Calculated properties

TaZrK$_{2}$C$_{6}$ [#225] by MACE-MPA-0 (machine-learned potential) -> lowest optical phonon frequency at Γ (imaginary shown as negative) -52.42 cm-1
rhombohedral AlF$_{3}$, Co at the Al position by DD-RSH-CAM -> acceptor ionization energy (0/1-) 8.17 eV, (0/1-) thermodynamic transition level below the conduction band edge 7.31 eV